Calculated properties

Rb3CrF7 [P4/mbm], (100) surface, ending in Rb over F, from the bulk band edges | r2SCAN+U | surface ionization potential: 6.40 eV
ordered Cd0.5Zn0.5SiP2 [I-4], gold replacing cadmium (AuCd), 1 in 5 | DFT-HSE06 | energy of substitution: 1.14 eV
CoAsO4 [I4_1md], CB electrons | HSE06+SOC | absolute Seebeck coefficient S(T = 900 K) at doping level N = 1e+18 cm⁻³: -613 μV/K | absolute Seebeck coefficient S(T = 900 K) at doping level N = 1e+19 cm⁻³: -418 μV/K | absolute Seebeck coefficient S(T = 900 K) at doping level N = 1e+20 cm⁻³: -247 μV/K | absolute Seebeck coefficient S(T = 900 K) at doping level N = 1e+21 cm⁻³: -156 μV/K
YAg3P2S8 [C2/c], CB electrons | r2SCAN+SOC | absolute Seebeck coefficient S(T = 600 K) at doping level N = 1e+18 cm⁻³: -662 μV/K | absolute Seebeck coefficient S(T = 600 K) at doping level N = 1e+19 cm⁻³: -465 μV/K | absolute Seebeck coefficient S(T = 600 K) at doping level N = 1e+20 cm⁻³: -272 μV/K | absolute Seebeck coefficient S(T = 600 K) at doping level N = 1e+21 cm⁻³: -97 μV/K
Sc6C2Sb3 [I4/mmm] | DFT-r2SCAN | ε″ (interband, 0.5 eV): 26 | ε″ (interband, 0.75 eV): 18 | ε″ (interband, 1 eV): 9.2 | ε″ (interband, 1.25 eV): 9.1 | ε″ (interband, 1.5 eV): 7.5 | ε″ (interband, 2 eV): 11
La3AsS3 [P2_1/m], -0.8% uniaxial strain along [001] | WC | calculated direct band gap: 0.191 eV
rutile germanium(IV) oxide, oxygen divacancy (VO–VO) | DFT-HSE06 | metastable (3+/2+) CTL above the VBM: 0.64 eV | metastable (3+/2+) CTL below the CBM: 3.09 eV
Sc2Hf3Al [Cmmm] | DFT-r2SCAN | mean Bader basin volume V_Bader of Sc: 13.0 Å^3 | mean Bader basin volume V_Bader of Hf: 25.5 Å^3 | mean Bader basin volume V_Bader of Al: 25.6 Å^3
RbLiHgTe2 [Cmme] | rev-vdW-DF2 | E_f: -0.75 eV/atom
ordered SnTe0.875S0.125 [R3m] | r2SCAN+rVV10 | magnetization M: 0.00 μ_B/atom
Lu3InCr6O24 [C2] | DFT-r2SCAN | mean atomic volume: 13.3 Å^3/atom
Ca3Al2N4 [Pnna] | DFT-r2SCAN | minimum Al–N interatomic distance: 1.87 angstrom | minimum Ca–N interatomic distance: 2.37 angstrom
MgZnO2 [Pmc21], Li on Zn's site | DD-RSH-CAM (remark: further charges may be stable) | PL FWHM (300 K, electron capture, initial charge 0): 0.74 eV
TlAg2IrCl6 [R-3] | r2SCAN+rVV10 | thallium electric field gradient (Vzz): -10.9 ×10²¹ V/m² | EFG asymmetry parameter η at the Tl site: 0.00 | silver electric field gradient (Vzz): 4.36 ×10²¹ V/m² | EFG asymmetry parameter η at the Ag site: 0.00 | chlorine electric field gradient (Vzz): 16.3 ×10²¹ V/m² | EFG asymmetry parameter η at the Cl site: 0.14
AlB2-type YSi2(10-10)/rhombohedral InGaZnO4(11-20) | r2SCAN+rVV10 (remark: this method failed a lab check: work of separation) | work of separation per unit area: 1.38 J m-2
Ba2SnTe3 [P-3m1] | the RPA on formation and cohesion (on r2SCAN's orbitals) (remark: from white Sn) | energy of formation from the elements within the RPA: -1.44 eV/atom
CaLa3In12 [P4/mmm] | DFT-r2SCAN | elastic shear modulus: 28.0 GPa | Young's modulus of elasticity: 71.1 GPa | Poisson's ratio ν: 0.27 | theoretical density: 7.11 g/cm³ | bulk modulus −V(∂P/∂V): 51.1 GPa | universal anisotropy: 0.09
WRe2S4Se2 [P-6m2] | HSEsol | calculated E_gap: 0.00 eV
V6W5Mo [Immm] | DFT-r2SCAN | spectral reflectance R(λ) at 450 nm: 56 % | spectral reflectance R(λ) at 550 nm: 56 % | spectral reflectance R(λ) at 633 nm: 57 % | spectral reflectance R(λ) at 650 nm: 56 %
Li4PdSn [Cmcm] | DFT-r2SCAN | shortest Li–Li distance: 2.60 angstrom | minimum Pd–Sn interatomic distance: 2.68 angstrom
TiCo3B2 [P6/mmm] | DFT-r2SCAN | magnitude of CQ(Co): 37.2 MHz | max. NQR freq. (Co): 7.97 MHz | boron electric field gradient (Vzz): -0.61 ×10²¹ V/m² | EFG asymmetry parameter η at the B site: 0.00 | magnitude of CQ(B): 0.600 MHz | max. NQR freq. (B): 0.300 MHz
ScVPt2Sn2 [Pmn21], (010) surface, ending in VPtSn over Pt | DFT-r2SCAN | isotropic part of the surface stress tensor (positive for tension): -0.4 N/m
amorphous Nb38Ti28W18Zr16 oxide | r2SCAN+rVV10 (remark: a learned potential made the glass) | ε∞: 4.54 | zero-frequency dielectric constant: 21.2
ordered Sr0.5Ca0.5AuAl [P-3m1] | DFT-r2SCAN | strontium 4d density of states at the Fermi energy per eV per strontium atom: 0.45 | calcium 3d density of states at the Fermi energy per eV per calcium atom: 0.40 | gold 5d density of states at the Fermi energy per eV per gold atom: 0.086 | aluminum 3p density of states at the Fermi energy per eV per aluminum atom: 0.91